Calculated properties

With r2SCAN, we obtain for Sc3AlC4 [Immm] a mean Bader basin volume (Sc) of 9.7 Å³, a mean Bader basin volume (Al) of 7.7 Å³ and a mean Bader basin volume (C) of 13.9 Å³. With r²SCAN+rVV10, we obtain for C6H10Cl2N4 [P21/c] a mean Bader basin volume (C) of 8.6 Å³, a mean Bader basin volume (H) of 3.1 Å³, a mean Bader basin volume (N) of 16.0 Å³ and a mean Bader basin volume (Cl) of 32.9 Å³. With r2SCAN, we obtain for Ca2SnRuO6 [P21/c] a mean Bader basin volume (Ca) of 11.3 Å³, a mean Bader basin volume (Sn) of 9.8 Å³, a mean Bader basin volume (Ru) of 10.8 Å³ and a mean Bader basin volume (O) of 12.7 Å³. Calculations on monoclinic SrAg2GeSe2S2 [C2, #5] with r2SCAN yield a mean Bader basin volume (Ag) of 21.4 Å³, a mean Bader basin volume (Sr) of 20.2 Å³, a mean Bader basin volume (Ge) of 13.6 Å³, a mean Bader basin volume (Se) of 30.5 Å³ and a mean Bader basin volume (S) of 27.9 Å³. With r2SCAN, we obtain for tetragonal TiPd2 [I4/mmm, #139] a mean Bader basin volume (Ti) of 9.6 Å³ and a mean Bader basin volume (Pd) of 18.1 Å³. Calculations on trigonal Pd2Pt3Zn4 [P-3m1, #164] with r2SCAN yield a mean Bader basin volume (Pd) of 15.6 Å³, a mean Bader basin volume (Pt) of 18.5 Å³ and a mean Bader basin volume (Zn) of 10.4 Å³. With r2SCAN, we obtain for orthorhombic TaRhPt2 [Amm2, #38] a mean Bader basin volume (Ta) of 11.9 Å³, a mean Bader basin volume (Rh) of 15.0 Å³ and a mean Bader basin volume (Pt) of 16.9 Å³. With r2SCAN, we obtain for LaPt3Ge2 [P63/mmc] a mean Bader basin volume (La) of 21.2 Å³, a mean Bader basin volume (Pt) of 19.9 Å³ and a mean Bader basin volume (Ge) of 15.9 Å³. Calculations on Ca2WO5 [C2] with r2SCAN yield a mean Bader basin volume (Ca) of 12.8 Å³, a mean Bader basin volume (W) of 9.1 Å³ and a mean Bader basin volume (O) of 17.0 Å³. With r2SCAN, we obtain for hexagonal HfTi5Sn3 [P63/mcm, #193] a mean Bader basin volume (Hf) of 17.8 Å³, a mean Bader basin volume (Ti) of 13.6 Å³ and a mean Bader basin volume (Sn) of 27.7 Å³. With r2SCAN, we obtain for orthorhombic YAg6Al6 [Immm, #71] a mean Bader basin volume (Y) of 16.1 Å³, a mean Bader basin volume (Ag) of 22.2 Å³ and a mean Bader basin volume (Al) of 12.7 Å³. Calculations on La3Cu4In2 [C2/m] with r2SCAN yield a mean Bader basin volume (La) of 24.6 Å³, a mean Bader basin volume (Cu) of 19.6 Å³ and a mean Bader basin volume (In) of 27.4 Å³. With r²SCAN+rVV10, we obtain for orthorhombic Nb2Sb2S7 [Imm2, #44] a mean Bader basin volume (Nb) of 12.7 Å³, a mean Bader basin volume (Sb) of 27.2 Å³ and a mean Bader basin volume (S) of 24.3 Å³. With r²SCAN+rVV10, we obtain for GaNb4Te4Se4 [F-43m] a mean Bader basin volume (Ga) of 17.4 Å³, a mean Bader basin volume (Nb) of 14.9 Å³, a mean Bader basin volume (Te) of 33.5 Å³ and a mean Bader basin volume (Se) of 29.5 Å³. Calculations on cubic HfNi4Cu [F-43m, #216] with r2SCAN yield a mean Bader basin volume (Hf) of 12.6 Å³, a mean Bader basin volume (Ni) of 12.0 Å³ and a mean Bader basin volume (Cu) of 12.8 Å³. Calculations on tetragonal PdGeRuO6 [P42nm, #102] with r2SCAN yield a mean Bader basin volume (Pd) of 10.8 Å³, a mean Bader basin volume (Ge) of 6.2 Å³, a mean Bader basin volume (Ru) of 10.4 Å³ and a mean Bader basin volume (O) of 10.7 Å³. With r2SCAN, we obtain for Ba5In2As [I4/mcm] a mean Bader basin volume (Ba) of 35.5 Å³, a mean Bader basin volume (In) of 48.4 Å³ and a mean Bader basin volume (As) of 53.3 Å³. With r2SCAN, we obtain for monoclinic RbNiRhS3 [P21/m, #11] a mean Bader basin volume (Rb) of 26.9 Å³, a mean Bader basin volume (Ni) of 11.1 Å³, a mean Bader basin volume (Rh) of 14.1 Å³ and a mean Bader basin volume (S) of 24.5 Å³. Calculations on Rb3TiBr6 [P21/c] with r²SCAN+U+rVV10 yield a mean Bader basin volume (Rb) of 29.0 Å³, a mean Bader basin volume (Ti) of 10.4 Å³ and a mean Bader basin volume (Br) of 42.0 Å³. With r2SCAN, we obtain for tetragonal LaMgGeSi [I41/amd, #141] a mean Bader basin volume (La) of 23.3 Å³, a mean Bader basin volume (Mg) of 9.2 Å³, a mean Bader basin volume (Ge) of 34.4 Å³ and a mean Bader basin volume (Si) of 21.4 Å³. Calculations on tetragonal Ca2Rh5GaGe2 [P4/mbm, #127] with r2SCAN yield a mean Bader basin volume (Ca) of 12.1 Å³, a mean Bader basin volume (Rh) of 19.7 Å³, a mean Bader basin volume (Ga) of 14.1 Å³ and a mean Bader basin volume (Ge) of 13.5 Å³. With r2SCAN, we obtain for orthorhombic VIrP [Pnma, #62] a mean Bader basin volume (V) of 9.9 Å³, a mean Bader basin volume (Ir) of 17.2 Å³ and a mean Bader basin volume (P) of 13.5 Å³. Calculations on monoclinic Pt3In2Ga2 [C2/m, #12] with r2SCAN yield a mean Bader basin volume (Pt) of 21.5 Å³, a mean Bader basin volume (In) of 17.8 Å³ and a mean Bader basin volume (Ga) of 12.8 Å³. With r2SCAN, we obtain for rhombohedral PdPt2Au [R-3m, #166] a mean Bader basin volume (Pd) of 14.3 Å³, a mean Bader basin volume (Pt) of 16.3 Å³ and a mean Bader basin volume (Au) of 16.0 Å³.